First-principles data

r2SCAN gives tetragonal Hf8NiGe3 (P422) a cell volume (12 atoms) of 225.8 Å³.

LDA predicts that Ne (Im-3m) has a cell volume (2 atoms) of 27.61 Å³.

PBEsol gives orthorhombic RuCo2NiSi8 (Cmmm) a cell volume of 317.7 Å³ and a number of atoms in the cell of 24.

rVV10 predicts that monoclinic C16H6F4N2O2 (P21/c) has a cell volume (60 atoms) of 605.1 Å³.

vdW-DF-cx gives orthorhombic Rb(H2SeO3)(HSeO3) (P212121) a cell volume (Z = 4) of 656.6 Å³ and a volume per atom of 13.68 Å³.

r2SCAN+rVV10 gives AgAuS (Cmcm) a cell volume (Z = 4) of 242.5 Å³.

PBEsol gives rhombohedral AgNa2YCl6 (R3) a cell volume (hexagonal axes, 30 atoms) of 750.5 Å³ and a volume per atom of 25.02 Å³.

r2SCAN predicts that tetragonal Fe8Co2GaSn (I4/mmm) has a cell volume of 300.5 Å³ and a number of atoms in the cell of 24.

PBEsol gives tetragonal Zr2GeIrTe2 (P-4m2) a cell volume (6 atoms) of 124.4 Å³.

vdW-DF3-opt1 predicts that trigonal GaSnO3 (P-31m) has a cell volume of 147.0 Å³, a number of atoms in the cell of 10 and a volume per atom of 14.70 Å³.

PBEsol predicts that Pb5ZnSe5Te (P3) has a cell volume of 405.1 Å³, a number of atoms in the cell of 12 and a volume per atom of 33.76 Å³.

r2SCAN+rVV10 predicts that trigonal Bi2InTe3 (P-3m1) has a cell volume (72 atoms) of 2543 Å³.

PBEsol gives rhombohedral Mg2Zn2TeSe3 (R3m) a cell volume (hexagonal axes) of 617.4 Å³ and a number of formula units Z of 3.

r2SCAN gives monoclinic Mg4CdBeS3Te3 (Cm) a cell volume (Z = 2) of 629.0 Å³.

r2SCAN predicts that ordered Hf0.5Zr0.5O2 (P-4m2) has a cell volume of 66.72 Å³, a number of atoms in the cell of 6 and a volume per atom of 11.12 Å³.

r2SCAN gives trigonal HfMo3N4 (P-3m1) a cell volume (Z = 1) of 83.26 Å³ and a volume per atom of 10.41 Å³.

r2SCAN gives triclinic ZnSc5Nb6O24 (P1) a cell volume of 419.4 Å³, a number of atoms in the cell of 36 and a volume per atom of 11.65 Å³.

SevenNet-0 (machine-learned potential) gives orthorhombic Ta2O5 (Pbam) a cell volume of 259.8 Å³ and a number of formula units Z of 2.

PET-MAD-S 1.6 (machine-learned potential) predicts that tetragonal Cs3Au2Cl3IBr (I-4m2) has a cell volume (Z = 2) of 783.2 Å³.

r2SCAN predicts that rhombohedral Ag2SnWO6 (R3) has a cell volume (hexagonal axes) of 409.9 Å³, a number of atoms in the cell of 30 and a volume per atom of 13.66 Å³.

r2SCAN+rVV10 gives MgMoF8 (P-3) a cell volume (Z = 3) of 414.9 Å³.

r2SCAN gives cubic Rb2NaYCl6 (Fm-3m) a cell volume (40 atoms) of 1197 Å³.

r2SCAN gives tetragonal Hf4MnIn3 (P4/mmm) a cell volume (8 atoms) of 165.0 Å³ and a volume per atom of 20.63 Å³.

PBE gives orthorhombic W2IrNi (Pmmm) a cell volume (Z = 1) of 57.57 Å³.